ScInN2 (R3m) by GGA-PBE -> lowest optical phonon at the zone centre (negative if imaginary) 108.0 cm⁻¹
AgNi₂Sn (No. 225) by LDA -> lowest optical phonon at the zone centre (negative if imaginary) 154.3 cm⁻¹
ordered AlAs₀.₅Sb₀.₅ (No. 115), biaxially strained by +2% in the (001) plane by PET-OMat-S (machine-learned potential) -> lowest optical phonon at the zone centre (negative if imaginary) 80.04 cm⁻¹
Na₂MoO₄ (No. 227) by GGA-PBEsol -> lowest optical phonon at the zone centre (negative if imaginary) 112.8 cm⁻¹, mean electronic relative permittivity 2.935, long-wavelength refractive index (mean over directions) 1.713, birefringence (extraordinary less ordinary index) 0.000; vs measured: refractive index = 1.714
HfSnTe₄, 2D sheet by r²SCAN -> lowest optical phonon at the zone centre (negative if imaginary) 23.96 cm⁻¹
GeV2C2Sn (P3m1) by MACE-MPA-0 (machine-learned potential) -> lowest optical phonon at the zone centre (negative if imaginary) 60.82 cm⁻¹
Sc₂GaC₂ (No. 139) by PET-OMAD-S (machine-learned potential) -> lowest optical phonon at the zone centre (negative if imaginary) 137.6 cm⁻¹
TaWMo₂ (No. 225) by PET-OMAD-S (machine-learned potential) -> lowest optical phonon at the zone centre (negative if imaginary) 161.0 cm⁻¹
orthorhombic FeS₂, [001] axis strained uniaxially by +3% by GGA-PBEsol -> lowest optical phonon at the zone centre (negative if imaginary) 207.1 cm⁻¹, mean lattice thermal conductivity at 300 K 57.88 W/(m K), mean lattice thermal conductivity at 300 K with a single isotope of each element 62.60 W/(m K); vs measured: unstrained FeS2 (pyrite, Pa-3): thermal conductivity = 37.9 W/(m K) (273 K)
Zr2RuC (P63/mmc) by GGA-PBEsol -> lowest optical phonon at the zone centre (negative if imaginary) 55.05 cm⁻¹, resistivity from phonons at 300 K (in the basal plane) 73.27 μΩ cm, resistivity from phonons at 300 K (along c) 44.01 μΩ cm, electron-phonon coupling constant λ 1.262, electrons' mean free path at 300 K 2.144 nm
hexagonal close-packed Re by PET-MAD-S 1.6 (machine-learned potential) -> lowest optical phonon at the zone centre (negative if imaginary) 116.1 cm⁻¹
LiZnP (No. 216), [001] axis strained uniaxially by -0.5% by GGA-PBEsol -> lowest optical phonon at the zone centre (negative if imaginary) 237.3 cm⁻¹, mean lattice thermal conductivity at 300 K 9.973 W/(m K), lattice thermal conductivity across the c axis at 300 K 10.00 W/(m K), lattice thermal conductivity along the c axis at 300 K 9.921 W/(m K), mean lattice thermal conductivity at 300 K with a single isotope of each element 10.19 W/(m K)